Calculated properties

DFT (r2SCAN) gives CaRh2Ga3 (space group P6/mmm, #191) an average atomic basin volume of calcium from Bader analysis of 13.3 Å^3, an average atomic basin volume of rhodium from Bader analysis of 20.5 Å^3 and an average atomic basin volume of gallium from Bader analysis of 16.2 Å^3. DFT (r2SCAN) gives La2IrAu (space group P21/m, #11) a ρλ product along the least favorable axis of 20.9 ×10⁻¹⁶ Ω m². optB88-vdW predicts that NbTaW4 (space group Cmmm, #65) has a calculated band gap E_g of 0.00 eV. hybrid DFT (HSE06) gives Sn2Ge5C (space group Pm, #6) a calculated band gap E_g of 0.00 eV. DFT (r2SCAN) gives LaPd5P (space group P4/mmm, #123) a volume-normalised absorption cross-section of a small spherical particle in water over 400–700 nm of 15 μm²/μm³ and a volume-normalised absorption cross-section of a small spherical particle in water over 700–1350 nm of 5.2 μm²/μm³. r2SCAN+rVV10 predicts that Ca2CuO2Br2 (space group I4/mmm, #139) (at 300 K) has a phonon thermal conductivity of 3.2 W m-1 K-1, a κ_L (isotopically pure) of 3.2 W m-1 K-1, a lattice thermal conductivity κ_L for 100 nm grains of 2.6 W m-1 K-1, a thermal diffusivity α (lattice only) of 1.6 mm²/s, a volumetric heat capacity at constant volume of 2.03 MJ/(m³ K) and a heat-capacity-weighted anharmonic phonon linewidth as a percentage of frequency of 4.6. DFT (r2SCAN) predicts that Ca2Cu4ZnGe3 (space group P-4m2, #115) has a Drude plasma energy ħΩ_p of 5.34 eV, a root-mean-square Fermi velocity of 6.97 ×10⁵ m/s, an electrical resistivity times electron MFP of 12.8 ×10⁻¹⁶ Ω m², a lowest Drude plasma frequency of 4.84 eV, a maximum plasma frequency of 5.57 eV and a ρ × λ (best axis) of 11.4 ×10⁻¹⁶ Ω m². hybrid DFT (HSE06) gives an interstitial hydrogen atom in β-strontium cyanamide a (−/+) defect level above the top of the valence band of 2.70 eV and a (−/+) defect level below the bottom of the conduction band of 1.68 eV.